First-principles data

## C₂₂H₁₆Ag₄N₁₄O₁₂ (space group P1̄, no. 2)
r2SCAN+rVV10 results
average Bader volume of Ag: 20.6 Å^3
average Bader volume of C: 6.5 Å^3
average Bader volume of O: 16.3 Å^3
average Bader volume of N: 13.0 Å^3
average Bader volume of H: 3.8 Å^3

## GaZrSe (space group I4/mmm, no. 139)
DFT (r2SCAN) results
ε_2^inter(3 eV): 14
ε_2^inter(5 eV): 11

## RbSb₂ (space group C2/m, no. 12), hole transport
r2SCAN + SOC results
remark: The undoped crystal's own electrons and holes change the coefficient by 10 μV/K or more up to 10¹⁸ per cm³ at 600 K and up to 10¹⁹ at 900 K, and the second set's often at heavier doping and lower temperature too. Those values, of which some even have their sign reversed, hang on the gap, and on giving electrons and holes the same relaxation time. r2SCAN usually makes a gap too narrow. HSE06 gives these bands a gap of 0.83 eV
thermopower S with 1e+18 carriers/cm³ at 300 K: 451 μV/K
thermopower S with 1e+19 carriers/cm³ at 300 K: 258 μV/K
thermopower S with 1e+20 carriers/cm³ at 300 K: 96 μV/K
thermopower S with 1e+21 carriers/cm³ at 300 K: 25 μV/K

## Ba₂Y₂Ag₂S₄TeSe (space group Amm2, no. 38)
DFT (r2SCAN) results
volume: 27 Å^3/atom

## Sr₂PdPt₄Si₃ (space group P4̄m2, no. 115)
DFT (r2SCAN) results
modulus of rigidity: 17.4 GPa
elastic modulus: 50.0 GPa
Poisson ratio (ν): 0.43
density: 10.1 g/cm^3
bulk modulus: 125 GPa

## BaMoO₃ (space group P6₃/mmc, no. 194), double counting: fixed, bands: pbesol, kelvin: 600
PBEsol+DMFT at 600 K with a fixed double counting results
proportion of states on the magnetic ions at the poorer edge of the DMFT band gap, defined as 0 if the gap is absent or set by a broad band: 0.00 %

## Ta₂Nb₄C₅N (space group C2/m, no. 12)
anisotropic Eliashberg theory in r2SCAN results
anisotropic Eliashberg T_c (r2SCAN): 12.2 K

## RbHfF₅ (space group Cmce, no. 64)
DFT (r2SCAN) results
mean force-constant self-term for Rb: 30 N/m
mean force-constant self-term for Hf: 472 N/m
mean force-constant self-term for F: 132 N/m

## MoO(OH) (space group Pmn2₁, no. 31), temperature: 300
r2SCAN+U results
relative weight of four-phonon processes in the scattering of heat-conducting phonons at 300 K (r2SCAN+U Boltzmann transport): 5.0 %
phonon mean free path at 50% cumulative lattice thermal conductivity at 300 K (BTE, r2SCAN+U): 81.9 nm

## K₄Y₃ScO₈ (space group R3̄m, no. 166)
DFT (r2SCAN) results
average Bader volume of K: 18.1 Å^3
average Bader volume of Y: 12.6 Å^3
average Bader volume of Sc: 9.0 Å^3
average Bader volume of O: 15.9 Å^3

## Ag₂ZnIn₂S₅ (space group Cm, no. 8)
strained cells' stresses (r2SCAN) results
AMSET input longitudinal modulus: 86 GPa

## ScSeF (space group Cmcm)
PET-MAD-S 1.6 (machine-learned potential) results
lattice thermal conductivity (κ_xx + κ_yy + κ_zz)/3 at 300 K: 4.590 W/m·K
orientation-averaged phonon thermal conductivity at 300 K for isotopically pure material: 4.640 W/m·K